DFT results

CoMg3Sc3 (Fd-3m) by r²SCAN => ΔEf 0.0 eV/atom
AlGa2In2Sb5 (Imm2) by r²SCAN => ΔEf -0.2 eV/atom
Pd2EuSi2 (I4/mmm) by r²SCAN => ΔEf -0.9 eV/atom
PuSrNaCl6 (P-31c) by r2SCAN+rVV10 => ΔEf -2.5 eV/atom